Simulation summary

## C14H12CuN6NiO2 in C2/c
HSE results
magnitude of the largest Cu magnetic moment within atomic spheres: 0.76 μB

## La2NiRhO6 in C2/m
HSE results
magnitude of the largest Ni magnetic moment within atomic spheres: 1.70 μB
magnitude of the largest Rh magnetic moment within atomic spheres: 0.64 μB
magnitude of the largest O magnetic moment within atomic spheres: 0.10 μB

## TiSc2Na3S6 in C2/m
HSE results
magnitude of the largest Ti magnetic moment within atomic spheres: 0.81 μB

## HfAg2NaF8 in P2/m
HSE results
magnitude of the largest Ag magnetic moment within atomic spheres: 0.31 μB
magnitude of the largest F magnetic moment within atomic spheres: 0.15 μB

## UTlLiBr6 in P-31c
HSE results
magnitude of the largest U magnetic moment within atomic spheres: 1.94 μB

## Ba3Ti3O8 in P-1
HSE results
magnitude of the largest Ti magnetic moment within atomic spheres: 0.66 μB

## InMnK2Cl6 in P-1
HSE results
magnitude of the largest Mn magnetic moment within atomic spheres: 4.39 μB

## NaCaMnCl5 in C2/c
HSE results
magnitude of the largest Mn magnetic moment within atomic spheres: 4.34 μB

## AuUP2O8 in C2/m
HSE results
magnitude of the largest U magnetic moment within atomic spheres: 0.89 μB

## cubic perovskite strontium nickelate
HSE results
magnitude of the largest Ni magnetic moment within atomic spheres: 1.05 μB
magnitude of the largest O magnetic moment within atomic spheres: 0.37 μB

## VUNaO5 in C2/c
HSE results
magnitude of the largest U magnetic moment within atomic spheres: 0.93 μB
magnitude of the largest V magnetic moment within atomic spheres: 0.70 μB

## VCrO3 in P-1
HSE results
magnitude of the largest Cr magnetic moment within atomic spheres: 2.43 μB
magnitude of the largest V magnetic moment within atomic spheres: 1.51 μB

## Na2CoCO7S in P21
HSE results
magnitude of the largest Co magnetic moment within atomic spheres: 2.60 μB

## Ni3OF5 in P1
HSE results
magnitude of the largest Ni magnetic moment within atomic spheres: 1.84 μB
magnitude of the largest O magnetic moment within atomic spheres: 0.83 μB

## MnCeSr2O6 in P21/c
HSE results
magnitude of the largest Mn magnetic moment within atomic spheres: 2.67 μB

## VTi2Ba3O8 in P-3m1
HSE results
magnitude of the largest V magnetic moment within atomic spheres: 2.20 μB

## TiCrLi2O4 in Pnma
HSE results
magnitude of the largest Cr magnetic moment within atomic spheres: 2.41 μB
magnitude of the largest Ti magnetic moment within atomic spheres: 0.66 μB

## K3Li2ZnF8 in C2/m
HSE results
magnitude of the largest F magnetic moment within atomic spheres: 0.47 μB